First-principles data

Task: estimate the r²SCAN+rVV10 with HSE06 band edges result for R-3c Ni3C(01-12) on P41212 TeO2(101) (remark: this method failed a lab check: a barrier's change between two metals on one substrate).
Answer: Schottky barrier Φ_n 2.13 eV and Schottky barrier Φ_p 2.00 eV

Q: What does r²SCAN give for Sc2S3 (scandium sesquisulfide) (Pnma) (temperature: 300 K)?
A: The phonon thermal conductivity is 2.3 W m⁻¹ K⁻¹, the lattice thermal conductivity without isotope scattering is 2.3 W m⁻¹ K⁻¹, the lattice thermal conductivity κ_L for 100 nm grains is 1.9 W m⁻¹ K⁻¹, the lattice thermal diffusivity is 1.2 mm²/s, the isochoric heat capacity per unit volume is 1.88 MJ/(m³ K) and the heat-capacity-weighted relative anharmonic linewidth (% of phonon frequency) is 3.4.